Simulation summary

| crystal | symmetry | case | functional | result |
|---|---|---|---|---|
| B1 MnO | - | - | r2SCAN+U | net spin moment 0.0 Bohr magnetons per atom |
| Si(SO4)2 | C2/m | T = 300 K | r2SCAN+rVV10 | third- to second-order force ratio F3/F2 in percent at classical thermal displacements 12; percentage contribution of four-phonon processes to the scattering of heat-carrying phonons 27; 100 × κC/(κP + κC) 4 |
| ordered Mg0.5Zn0.5In | R3m | - | r2SCAN | single-crystal elastic constant C11 61.3 GPa; single-crystal elastic constant C12 33.7 GPa; single-crystal elastic constant C13 43.0 GPa; single-crystal elastic constant C33 82.6 GPa; single-crystal elastic constant C44 22.3 GPa; single-crystal elastic constant C14 -0.5 GPa |
| In2S5 | Cc | conduction-band electrons | HSE06 + spin-orbit coupling | S (900 K, doping 1e+18 cm⁻³) -502 μV K⁻¹; S (900 K, doping 1e+19 cm⁻³) -306 μV K⁻¹; S (900 K, doping 1e+20 cm⁻³) -135 μV K⁻¹ |
| MgFeRhO4 | P4122 | T = 600 K | r2SCAN+U | third- to second-order force ratio F3/F2 in percent at classical thermal displacements 22; percentage contribution of four-phonon processes to the scattering of heat-carrying phonons 5; 100 × κC/(κP + κC) 4 |
| ZrPd6Ag | P4/mmm | - | r2SCAN | N_4d(EF) of Zr in states/(eV·Zr atom) 0.62; N_4d(EF) of Pd in states/(eV·Pd atom) 0.72; N_4d(EF) of Ag in states/(eV·Ag atom) 0.13 |
| beta-PbO | - | (100) plane strained biaxially by +1.2% | MGGAC | average electron effective mass 0.34 m_e |
| Li2NiSiO4 | Pmn21 | - | r2SCAN+U | highest magnetic moment on any atom 1.66 Bohr magnetons; magnetization 0.00 T; energy gain of the FM state over the most stable alternative spin configuration -7 meV per magnetic atom |
| ScZr2Ir3 | P4/mmm | - | r2SCAN | maximum ρλ over the transport axes 20.8 ×10⁻¹⁶ Ω m² |
| Sc3Sb2Te | Immm | - | r2SCAN | plasma energy ħω_p 3.7 eV; RMS Fermi speed 0.59 ×10⁶ m/s; DOS at EF summed over both spin channels 0.37 per eV per atom; electron-phonon coupling strength 0.20; λtr 0.25; median phonon energy weighted by α_tr²F(ω)/ω 21 meV |
| RbIrF5 | C2/c | - | r2SCAN | n-type DOS effective mass 40 m_e; electron effective density of states (Nc) at 300 K 6.4e+21 per cm³; energy of the next same-spin conduction band above the lowest conduction band 0.00 eV; hole eff. mass 5.1 m_e; density-of-states mass md* for holes 13 m_e; effective density of states in the valence band at 300 K 1.1e+21 per cm³ |
| Rh7Bi4S4 | C2/m | - | r2SCAN | density of states at the Fermi energy including spin-orbit interaction 0.57 per eV per atom |
| ScVGe | I4/mmm | nonmagnetic calculation | r2SCAN+rVV10 | atomic volume 17 Å³ per atom |
| monoclinic BaSi2O5 | - | carbon incorporated on the oxygen sublattice (C_O), at (0.24, 0.44, 0.78), Wyckoff 8f, defect E_form minimized over allowed chemical potentials | r2SCAN with HSE06 band edges | formation energy at the VBM for charge state 0 4.17 eV; formation energy at the VBM for charge state -1 7.89 eV; formation energy at the VBM for charge state -2 13.03 eV |
| BaSr2Ti2O7 | I4/mmm | - | HSE06 | atomic volume 13 Å³ per atom |
| ordered W0.75Mo0.25S0.75Te1.25 | P1 | neutral sulfur vacancy (V_S) (site 3 of 3), cell size N_atoms = 24 | HSE06 | theoretical largest eigenvalue gap in the neighborhood of the Fermi level 0.474 eV; theoretical HOMO-LUMO gap 0.474 eV |